Computed values

We ran DFT (r2SCAN) on Y₃Cu₂Ge₄ (C2/m, No. 12) and found that its Fermi-level density of states is 0.38 per eV per atom.

We ran DFT (r2SCAN) on Sr₂Au₃Sn (Pmm2, No. 25) and found that its Fermi-level density of states is 0.33 per eV per atom.

When Ti₅TaIn₄ (P4/mmm, No. 123) is calculated with DFT (r2SCAN), the Fermi-level density of states is 0.64 per eV per atom.

We ran DFT (r2SCAN) on PdAu₂Sn₂ (C2/c, No. 15) and found that its Fermi-level density of states is 0.31 per eV per atom.

When Mg₉In₂Ga (P4/mmm, No. 123) is calculated with DFT (r2SCAN), the Fermi-level density of states is 0.40 per eV per atom.

When Pt₂SbTe (R3m, No. 160) is calculated with r2SCAN+rVV10, the Fermi-level density of states is 0.41 per eV per atom.

When ScRuCuZn (Pmmm, No. 47) is calculated with DFT (r2SCAN), the Fermi-level density of states is 0.20 per eV per atom.

When CrFePd₄ (P4/mmm, No. 123) is calculated with DFT (r2SCAN), the Fermi-level density of states is 0.74 per eV per atom.

We ran DFT (r2SCAN) on LaSbO (I4/mmm) and found that its Fermi-level density of states is 0.20 per eV per atom.

We ran DFT (r2SCAN) on Sc₂MgHfRh₄ (R3̄m, No. 166) and found that its Fermi-level density of states is 0.23 per eV per atom.

When Sc₂Mg₂CuAu₂Zn (P4̄m2, No. 115) is calculated with DFT (r2SCAN), the Fermi-level density of states is 0.52 per eV per atom.

We ran DFT (r2SCAN) on Ca5Au6In (Immm) and found that its Fermi-level density of states is 0.50 per eV per atom.

We ran DFT (r2SCAN) on MgIr2Si (Cmcm) and found that its Fermi-level density of states is 0.62 per eV per atom.

When Y₃RuZn₂ (P4/mmm, No. 123) is calculated with DFT (r2SCAN), the Fermi-level density of states is 0.71 per eV per atom.

We ran DFT (r2SCAN) on BaAuGa2Ge (I-4m2) and found that its Fermi-level density of states is 0.34 per eV per atom.

We ran DFT (r2SCAN) on W₂MoCoB₃ (Cmcm, No. 63) and found that its Fermi-level density of states is 0.42 per eV per atom.

When Ca₃Au₈Sb (R3m, No. 160) is calculated with DFT (r2SCAN), the Fermi-level density of states is 0.33 per eV per atom.

We ran DFT (r2SCAN) on Zr₅TiZn₃ (P6₃/mcm, No. 193) and found that its Fermi-level density of states is 0.57 per eV per atom.

When Sc₃SbS (C2/c, No. 15) is calculated with DFT (r2SCAN), the Fermi-level density of states is 0.72 per eV per atom.

We ran DFT (r2SCAN) on CaY₃Pt₂ (Pmc2₁, No. 26) and found that its Fermi-level density of states is 0.97 per eV per atom.

When Sc₂MgAu (P4/mmm, No. 123) is calculated with DFT (r2SCAN), the Fermi-level density of states is 0.77 per eV per atom.

When EuMn2O3 (P-3m1) is calculated with r2SCAN+U, the Fermi-level density of states is 0.22 per eV per atom.

When Ca₃RuO₆ (P2₁/c, No. 14) is calculated with DFT (r2SCAN), the Fermi-level density of states is 0.38 per eV per atom.

We ran DFT (r2SCAN) on CuAgZn₆ (Pmm2, No. 25) and found that its Fermi-level density of states is 0.21 per eV per atom.

When ZrCo (Pnma) is calculated with DFT (r2SCAN), the Fermi-level density of states is 0.47 per eV per atom.

When Mg₂AgAl (Pmmm, No. 47) is calculated with DFT (r2SCAN), the Fermi-level density of states is 0.31 per eV per atom.

When LuPd₂Ge (Pnma, No. 62) is calculated with DFT (r2SCAN), the Fermi-level density of states is 0.28 per eV per atom.

We ran DFT (r2SCAN) on Sr₂GaAl₇ (P4̄m2, No. 115) and found that its Fermi-level density of states is 0.22 per eV per atom.

When Y₂PdPt (Pmn2₁, No. 31) is calculated with DFT (r2SCAN), the Fermi-level density of states is 0.60 per eV per atom.

When Cu₅Au₆In (P2/m, No. 10) is calculated with DFT (r2SCAN), the Fermi-level density of states is 0.29 per eV per atom.

We ran DFT (r2SCAN) on SrIr₂Zn₂ (I4/mmm, No. 139) and found that its Fermi-level density of states is 0.22 per eV per atom.

We ran DFT (r2SCAN) on BaPt₂Al (R3̄m, No. 166) and found that its Fermi-level density of states is 0.37 per eV per atom.